With r2SCAN, we obtain for Co₂ScGe in Fm3̄m a mass per unit volume of 7.43 g/cm³, an E_coh of 4.73 eV/atom and a D(E_F) of 0.23 per eV per atom. Calculations on Al₆AgCo in R3̄ with PET-OMat-S (machine-learned potential) yield a lowest Γ-point phonon frequency excluding acoustic modes (imaginary reported as negative) of -79.39 1/cm. With r²SCAN with HSE06 band edges, we obtain for an Al substitutional on Mg (AlMg) in antifluorite magnesium stannide a (+/0) donor level above the valence band of 0.19 eV and a donor ionization energy (+/0) of 0.01 eV. Calculations on Ag₂PoSe₃ in C2/c with r²SCAN+rVV10 yield an ε_1 at 633 nm of -1.8 and an imaginary dielectric function ε_2(633 nm) of 32. Calculations on InY₃Se₂ in Immm with r²SCAN+rVV10 yield an average volume of yttrium atoms by Bader partitioning of 16.8 Å3, an average volume of indium atoms by Bader partitioning of 39.1 Å3 and an average volume of selenium atoms by Bader partitioning of 32.2 Å3. Calculations on BaAgSeBr in R-3m with r²SCAN+rVV10 yield a formation energy from the elements of -1.53 eV/atom. With r2SCAN, we obtain for Y4InAl3 in P4/mmm an ε″ (interband, 3 eV) of 15 and an ε″ (interband, 5 eV) of 4.3. Calculations on Fm-3m SrO(100) on Pnma ScAlO3(001) with r²SCAN+rVV10 yield an ideal work of separation (W_sep) of 1.04 J m-2, a shortest distance across the interface of 2.03 Å and an interface dipole (ID) of -2.36 eV. Calculations on TiYO₃F in C2/m with r2SCAN yield a formation energy from the elements of -3.75 eV/atom. Calculations on HgAg₂GeSe₃S in Cm with r²SCAN + SOC (remark: The undoped crystal's own electrons and holes change the coefficient by 10 μV/K or more up to 10¹⁹ per cm³ at 600 K and up to 10²⁰ at 900 K, and the second set's often at heavier doping and lower temperature too. Those values, of which some even have their sign reversed, hang on the gap, and on giving electrons and holes the same relaxation time. r2SCAN usually makes a gap too narrow. HSE06 gives these bands a gap of 0.82 eV) yield an intrinsic thermopower at 300 K with a scattering rate proportional to the density of states of -527 μV K⁻¹, an intrinsic thermopower at 600 K with a scattering rate proportional to the density of states of -254 μV K⁻¹ and an intrinsic thermopower at 900 K with a scattering rate proportional to the density of states of -164 μV K⁻¹. With r2SCAN, we obtain for ZnAu₅Tb₃ in Cmcm a number of electrons in occupied 5d states per Tb atom of 2.3, a centroid of the occupied Tb 5d PDOS (E_F = 0) of -2.80 eV, a number of electrons in occupied 5d states per Au atom of 9.6, a centroid of the occupied Au 5d PDOS (E_F = 0) of -5.02 eV, a number of electrons in occupied 3d states per Zn atom of 10 and a centroid of the occupied Zn 3d PDOS (E_F = 0) of -7.61 eV. In experiments on WSi2 (I4/mmm), the shear modulus is 204 GPa and the Young's modulus is 468 GPa. With r2SCAN, we obtain for tungsten disilicide (WSi₂) in P2/m a modulus of rigidity of 194 GPa and a Young modulus of 456 GPa. With r²SCAN shifted to the HSE06 gap, we obtain for Cu₂NaK₃F₉ in P3̄m1 a long-wavelength refractive index of 2.28, an electronic dielectric constant of 5.21, a long-wavelength refractive-index anisotropy of 1.446, a birefringence value (Δn) at λ = 589 nm of 2.283, an absorption threshold for vertical transitions at α = 1 μm⁻¹ of 1.08 eV and a calculated blueshift of the absorption onset from the bandgap of 0.06 eV. With SOGGA, we obtain for ScYO₄ in Cm ((010) biaxial strain, ε_∥ = +2%, ε_⊥ = 0) a calculated band gap of 3.31 eV. Calculations on Cd₇HgTe₈ in F4̄3m with r²SCAN+rVV10 and r²SCAN yield a strongest IR peak position of 142 1/cm, a band strength A of the most intense IR absorption of 1162 km/mol, a total intensity of the IR-active modes of 1996 km/mol and a highest polar longitudinal optical phonon frequency of 164 1/cm. With r²SCAN+rVV10 with dielectric-dependent hybrid r²SCAN band edges, we obtain for a F4̄3m BeS(100)/F4̄3m BAs(100) junction, fit 3 (remark: this method missed its lab check) a valence band offset (BeS relative to BAs) of -2.05 eV and a conduction band offset (BeS relative to BAs) of 0.90 eV.